Calculated properties

HSE gives the carbon interstitial in tungstenite (tungsten disulfide) [P6_3/mmc, hexagonal] an E(0/-1) - E_VBM of 0.78 eV, an E_CBM - E(0/-1) of 0.81 eV, an E(-1/-2) - E_VBM of 1.35 eV and an E_CBM - E(-1/-2) of 0.24 eV. r2SCAN+rVV10 gives ITO glass (In:Sn = 55:45) (remark: a learned potential made the glass) a ρ of 6.709 g/cc, an elastic modulus (E) of 116.640 GPa, an average cation coordination of 5.789, a mean bond length of 2.120 angstrom and a formation energy E_f of -1.782 eV atom⁻¹.